First-principles data

r2SCAN meta-GGA gives CrCm6Ge2S14 [P1] an energy above hull (E_hull) of 0.0 meV atom⁻¹, an atomisation energy per atom of 4.97 eV/atom, a theoretical density of 7.00 g/cc, a total magnetic moment of 0.00 μB per formula unit and an energy of formation including the spin-orbit interaction of -1.676 eV/atom.
HSE06 hybrid DFT gives Cs2Ba2PAs [P4mm] a theoretical bandgap of 1.47 eV.
HSE06 hybrid DFT predicts that CuAlF6 [P21/c] has a theoretical direct band gap of 3.94 eV.
r2SCAN meta-GGA predicts that Cs6PbF8 [R-3] has a basal-plane hole effective mass of 25 m_0.